First-principles data

We ran r²SCAN on Ra2LaSbO6 (#148) (+0.75% [11-20] uniaxial strain) and found that its computed band gap is 4.6 eV.
When the (010) surface of CsBaAsSe4 (Pnma) is calculated with r2SCAN+rVV10, the surface energy is 0.3 J/m2.
When HgTlPbAs (#156) is calculated with r2SCAN+rVV10, the volume is 32 Å³/atom.
When Cu2HgSnTeSe3 (#8) is calculated with r²SCAN, the density is 6.47 g/cm³, the energy above competing phases is 29 meV/atom and the cohesive energy is 2.96 eV/atom.